Calculated properties

r2SCAN gives monoclinic Pd8GeAs2 (C2/m) a ħω_p (intraband, unscreened) of 4.29 eV, a smallest eigenvalue of the unscreened plasma frequency tensor of 3.48 eV, a Q_LSP (−ε′/ε″) at 633 nm of 0.19, a fraction of incident sunlight absorbed by an opaque specimen of 41 %, a light transmittance τv of a 10 nm layer of 27 % and a width of the photon-energy range with hyperbolic dispersion of 0.00 eV. r2SCAN predicts that Y2ScCBi (P4/mmm) has a ħω_p (intraband, unscreened) of 3.55 eV, a first (lowest) plasmon energy of 14.89 eV, a fraction of incident sunlight absorbed by an opaque specimen of 52 %, a light transmittance τv of a 10 nm layer of 48 %, a width of the photon-energy range with hyperbolic dispersion of 0.00 eV and a mean ε2 over 800–2500 nm (interband only, no Drude term) of 18. r2SCAN predicts that Mg3Zn2Ga (P4/mmm) has a ħω_p (intraband, unscreened) of 8.79 eV, a smallest eigenvalue of the unscreened plasma frequency tensor of 8.63 eV, a first (lowest) plasmon energy of 12.36 eV, a Q_LSP (−ε′/ε″) at 633 nm of 3.6, a fraction of incident sunlight absorbed by an opaque specimen of 13 % and a light transmittance τv of a 10 nm layer of 26 %. r2SCAN predicts that Hf2Rh9Sn (P4/mmm) has a ħω_p (intraband, unscreened) of 4.65 eV, a smallest eigenvalue of the unscreened plasma frequency tensor of 3.88 eV, a first (lowest) plasmon energy of 10.43 eV, a Q_LSP (−ε′/ε″) at 633 nm of 0.60, a fraction of incident sunlight absorbed by an opaque specimen of 35 % and a light transmittance τv of a 10 nm layer of 24 %. r2SCAN gives Pd2ZrAl (P4/mmm) a ħω_p (intraband, unscreened) of 5.93 eV, a smallest eigenvalue of the unscreened plasma frequency tensor of 4.88 eV, a first (lowest) plasmon energy of 12.60 eV, a Q_LSP (−ε′/ε″) at 633 nm of 0.64, a fraction of incident sunlight absorbed by an opaque specimen of 37 % and a light transmittance τv of a 10 nm layer of 39 %. r2SCAN predicts that tetragonal Sr2Mg5As3N2 (I4/mmm) has a ħω_p (intraband, unscreened) of 2.04 eV, a smallest eigenvalue of the unscreened plasma frequency tensor of 1.15 eV, a first (lowest) plasmon energy of 1.32 eV, a transparency window width above the plasmon energy of 0.00 eV, a fraction of incident sunlight absorbed by an opaque specimen of 72 % and a light transmittance τv of a 10 nm layer of 82 %. r2SCAN gives monoclinic Hf2CuAs (P21/m) a ħω_p (intraband, unscreened) of 3.97 eV, a smallest eigenvalue of the unscreened plasma frequency tensor of 2.61 eV, a first (lowest) plasmon energy of 18.24 eV, a fraction of incident sunlight absorbed by an opaque specimen of 51 %, a light transmittance τv of a 10 nm layer of 33 % and a width of the photon-energy range with hyperbolic dispersion of 0.00 eV. r2SCAN gives monoclinic Y4RuIr (P21/c) a ħω_p (intraband, unscreened) of 2.37 eV, a first (lowest) plasmon energy of 12.76 eV, a fraction of incident sunlight absorbed by an opaque specimen of 46 %, a light transmittance τv of a 10 nm layer of 27 %, a width of the photon-energy range with hyperbolic dispersion of 0.00 eV and a mean ε2 over 800–2500 nm (interband only, no Drude term) of 34. r2SCAN predicts that hexagonal Sr2PdAuAs2 (P-6m2) has a ħω_p (intraband, unscreened) of 3.61 eV, a smallest eigenvalue of the unscreened plasma frequency tensor of 0.24 eV, a first (lowest) plasmon energy of 13.27 eV, a fraction of incident sunlight absorbed by an opaque specimen of 57 %, a light transmittance τv of a 10 nm layer of 38 % and a width of the photon-energy range with hyperbolic dispersion of 0.35 eV. r2SCAN predicts that cubic TiNbCrMn (F-43m) has a ħω_p (intraband, unscreened) of 5.55 eV, a first (lowest) plasmon energy of 10.34 eV, a fraction of incident sunlight absorbed by an opaque specimen of 43 %, a light transmittance τv of a 10 nm layer of 15 % and a mean ε2 over 800–2500 nm (interband only, no Drude term) of 18. r2SCAN gives orthorhombic MgIrB4 (Pbam) a ħω_p (intraband, unscreened) of 2.58 eV, a smallest eigenvalue of the unscreened plasma frequency tensor of 2.30 eV, a first (lowest) plasmon energy of 22.80 eV, a fraction of incident sunlight absorbed by an opaque specimen of 62 %, a light transmittance τv of a 10 nm layer of 34 % and a width of the photon-energy range with hyperbolic dispersion of 0.00 eV. r2SCAN gives Sc2Mg (I4/mmm) a ħω_p (intraband, unscreened) of 3.33 eV, a smallest eigenvalue of the unscreened plasma frequency tensor of 2.64 eV, a first (lowest) plasmon energy of 12.37 eV, a Q_LSP (−ε′/ε″) at 633 nm of 0.11, a fraction of incident sunlight absorbed by an opaque specimen of 41 % and a light transmittance τv of a 10 nm layer of 26 %. r2SCAN predicts that tetragonal Mg5InAl2 (I4/mcm) has a ħω_p (intraband, unscreened) of 5.51 eV, a smallest eigenvalue of the unscreened plasma frequency tensor of 5.44 eV, a first (lowest) plasmon energy of 12.06 eV, a Q_LSP (−ε′/ε″) at 633 nm of 1.5, a fraction of incident sunlight absorbed by an opaque specimen of 17 % and a light transmittance τv of a 10 nm layer of 17 %. r2SCAN predicts that La3Mg4 (I4/mmm) has a ħω_p (intraband, unscreened) of 4.19 eV, a smallest eigenvalue of the unscreened plasma frequency tensor of 2.99 eV, a first (lowest) plasmon energy of 10.50 eV, a Q_LSP (−ε′/ε″) at 633 nm of 0.63, a fraction of incident sunlight absorbed by an opaque specimen of 31 % and a light transmittance τv of a 10 nm layer of 23 %. r2SCAN predicts that FeRhIrGa (F-43m) has a ħω_p (intraband, unscreened) of 4.58 eV, a first (lowest) plasmon energy of 20.07 eV, a fraction of incident sunlight absorbed by an opaque specimen of 47 %, a light transmittance τv of a 10 nm layer of 15 % and a mean ε2 over 800–2500 nm (interband only, no Drude term) of 16. r2SCAN predicts that Ti2MoRh (P4/mmm) has a ħω_p (intraband, unscreened) of 4.76 eV, a smallest eigenvalue of the unscreened plasma frequency tensor of 4.27 eV, a first (lowest) plasmon energy of 10.99 eV, a Q_LSP (−ε′/ε″) at 633 nm of 0.17, a fraction of incident sunlight absorbed by an opaque specimen of 37 % and a light transmittance τv of a 10 nm layer of 18 %. r2SCAN gives tetragonal Sr2ScRh4Sb3 (P-4m2) a ħω_p (intraband, unscreened) of 2.73 eV, a smallest eigenvalue of the unscreened plasma frequency tensor of 2.59 eV, a first (lowest) plasmon energy of 13.73 eV, a fraction of incident sunlight absorbed by an opaque specimen of 50 %, a light transmittance τv of a 10 nm layer of 34 % and a width of the photon-energy range with hyperbolic dispersion of 0.00 eV. r2SCAN gives cubic Mn3GaN (Pm-3m) a ħω_p (intraband, unscreened) of 4.51 eV, a first (lowest) plasmon energy of 15.14 eV, a fraction of incident sunlight absorbed by an opaque specimen of 47 %, a light transmittance τv of a 10 nm layer of 32 % and a mean ε2 over 800–2500 nm (interband only, no Drude term) of 20. r2SCAN gives Ni2Bi3Te (C2/m) a ħω_p (intraband, unscreened) of 3.28 eV, a smallest eigenvalue of the unscreened plasma frequency tensor of 2.27 eV, a first (lowest) plasmon energy of 16.48 eV, a Q_LSP (−ε′/ε″) at 633 nm of 0.04, a fraction of incident sunlight absorbed by an opaque specimen of 40 % and a light transmittance τv of a 10 nm layer of 20 %. r²SCAN+U gives trigonal Sr3Mn2RhO9 (P-3m1) a ħω_p (intraband, unscreened) of 3.17 eV, a smallest eigenvalue of the unscreened plasma frequency tensor of 2.78 eV, a fraction of incident sunlight absorbed by an opaque specimen of 68 %, a light transmittance τv of a 10 nm layer of 63 % and a mean ε2 over 800–2500 nm (interband only, no Drude term) of 3.9. r2SCAN predicts that LaNiCuZn2 (Imm2) has a ħω_p (intraband, unscreened) of 4.98 eV, a smallest eigenvalue of the unscreened plasma frequency tensor of 3.52 eV, a first (lowest) plasmon energy of 12.41 eV, a Q_LSP (−ε′/ε″) at 633 nm of 0.67, a fraction of incident sunlight absorbed by an opaque specimen of 29 % and a light transmittance τv of a 10 nm layer of 27 %. r2SCAN predicts that Ba3Nb4O12 (Im-3m) has a ħω_p (intraband, unscreened) of 3.59 eV, a first (lowest) plasmon energy of 1.75 eV, a transparency window width above the plasmon energy of 2.18 eV, a fraction of incident sunlight absorbed by an opaque specimen of 55 %, a light transmittance τv of a 10 nm layer of 98 % and a mean ε2 over 800–2500 nm (interband only, no Drude term) of 1.1. r2SCAN predicts that orthorhombic Ba4Ag3Sn (Pmm2) has a ħω_p (intraband, unscreened) of 2.27 eV, a smallest eigenvalue of the unscreened plasma frequency tensor of 1.38 eV, a first (lowest) plasmon energy of 7.89 eV, a Q_LSP (−ε′/ε″) at 633 nm of 0.34, a fraction of incident sunlight absorbed by an opaque specimen of 49 % and a light transmittance τv of a 10 nm layer of 45 %. r2SCAN predicts that orthorhombic V5WMo6 (Immm) has a ħω_p (intraband, unscreened) of 7.35 eV, a smallest eigenvalue of the unscreened plasma frequency tensor of 7.12 eV, a first (lowest) plasmon energy of 11.14 eV, a Q_LSP (−ε′/ε″) at 633 nm of 0.05, a fraction of incident sunlight absorbed by an opaque specimen of 34 % and a light transmittance τv of a 10 nm layer of 15 %.